optB88-vdW run on YbLu₃Co₈ (P4̄m2) (remark: 4f moments left out; another spin order may be lower) finished: magnetic moment = 6.11 μB/formula unit
GGA-PBE run on GdSeS (P4/nmm) (remark: another spin order may be lower) finished: net moment = 6.91 μB per formula unit
r²SCAN run on Ca₅Ge₃O₁₁ (P1̄) finished: net magnetic moment = 0.00 μB per formula unit
PBEsol+SOC run on rutile vanadium(IV) oxide (P4₂/mnm) finished: net magnetic moment = 1.00 μB per formula unit
r²SCAN run on Pb₂CrTaO₆ (Fm3̄m) finished: total magnetic moment = 0.00 μB per formula unit
r²SCAN run on Co₄GeSi (Pbam) finished: net moment per formula unit = 4.29 μB
GGA-PBEsol run on Ru₄GeSi (P6̄m2) (remark: another spin order may be lower) finished: net moment = 1.25 μB/formula unit
r²SCAN run on Ba3La2Al2O7(O2)2 (I4mm) finished: net moment = 0.00 μB/formula unit